Calculations on Br<sub>6</sub>CsRuTl (I-4m2, No. 119) with PBEsol yield a volume of the conventional unit cell of 542.5 Å³ and a number of formula units Z of 2. With r²SCAN, we obtain for Au<sub>4</sub>Sc<sub>2</sub>Zn<sub>2</sub>Zr (Amm2, No. 38) a conventional cell volume (18 atoms) of 331.2 Å³ and a volume per atom of 18.40 Å³. With PBEsol, we obtain for LaCoC (P42/mmc) a unit cell volume (6 atoms) of 100.0 Å³. With r2SCAN+rVV10, we obtain for C<sub>10</sub>H<sub>18</sub>N<sub>2</sub>O<sub>7</sub>Zn (P-1, No. 2) a unit cell volume of 660.4 Å³ and a number of atoms in the cell of 76. With r²SCAN, we obtain for RbNaLi4Sb2 (#166) a unit-cell volume (hexagonal axes, 24 atoms) of 592.8 Å³. Calculations on Li4O(O2) (C2/m) with r²SCAN yield a unit cell volume (14 atoms) of 118.7 Å³ and a volume per atom of 8.480 Å³. With PBEsol, we obtain for NbBGe2 (R3m) a cell volume V (hexagonal axes) of 180.5 Å³, a number of atoms in the cell of 12 and a volume per atom of 15.04 Å³. Calculations on vanadium trioxide (I4<sub>1</sub>/amd, No. 141) with PBE yield a conventional cell volume (Z = 4) of 810.4 Å³. With r²SCAN, we obtain for NbO<sub>4</sub>Sr<sub>2</sub> (I4/mmm, No. 139) a volume of the conventional unit cell (14 atoms) of 204.4 Å³. Calculations on CdSc<sub>6</sub>SiZn<sub>4</sub> (Cmmm, No. 65) with PET-MAD-S 1.6 (machine-learned potential) yield a unit cell volume (24 atoms) of 453.9 Å³. With r2SCAN+U+rVV10, we obtain for Cs3AgMn2Br9 (P-3m1) a unit cell volume of 462.9 Å³ and a number of formula units Z of 1. With PET-OMat-S (machine-learned potential), we obtain for IrNiRu<sub>2</sub>Si<sub>8</sub> (P2/m, No. 10) a volume of the conventional unit cell (Z = 1) of 179.2 Å³. Calculations on GeNi<sub>2</sub>Pt<sub>2</sub>Si<sub>3</sub> (Pm, No. 6) with PBE yield a unit cell volume (8 atoms) of 113.0 Å³. Calculations on oxygen difluoride (I4<sub>1</sub>/amd, No. 141) with PBEsol+D3 yield a conventional cell volume (Z = 8) of 343.5 Å³. With PET-MAD-S 1.6 (machine-learned potential), we obtain for S<sub>2</sub>SeSn<sub>6</sub>Te<sub>3</sub> (C2/m, No. 12) a cell volume V of 693.9 Å³, a number of atoms in the cell of 24 and a volume per atom of 28.91 Å³. With HSE06, we obtain for LaLi<sub>2</sub>NaP<sub>2</sub> (P-3m1, No. 164) a cell volume V (6 atoms) of 114.0 Å³. Calculations on Ca2SiTe3Se (Amm2) with mBEEF yield a unit cell volume (14 atoms) of 466.0 Å³. Calculations on RhSn<sub>2</sub>Sr (Cmcm, No. 63) with r²SCAN yield a cell volume V of 391.5 Å³, a number of formula units Z of 4 and a volume per atom of 24.47 Å³. With PBEsol, we obtain for copper(I) tetrathiophosphate (P-43m, No. 215) a volume of the conventional unit cell (8 atoms) of 135.6 Å³. With PBEsol, we obtain for AlAs<sub>6</sub>Ga<sub>3</sub>In<sub>2</sub> (Cm, No. 8) a volume of the unit cell of 586.3 Å³ and a number of formula units Z of 2. Calculations on AlAs<sub>3</sub>Ga<sub>3</sub>N (Pmm2, No. 25) with PET-OMat-S (machine-learned potential) yield a unit-cell volume of 158.7 Å³ and a number of atoms in the cell of 8. Calculations on AgCu2Al (P3m1) with PET-MAD-S 1.6 (machine-learned potential) yield a volume of the unit cell of 163.7 Å³ and a number of formula units Z of 3. With PBEsol, we obtain for Ge<sub>2</sub>Hf<sub>3</sub> (P4/mbm, No. 127) a cell volume V (10 atoms) of 183.2 Å³. With revPBE, we obtain for Sn2PbSiO8 (I-4m2) a cell volume of 316.7 Å³, a number of formula units Z of 2 and a volume per atom of 13.20 Å³.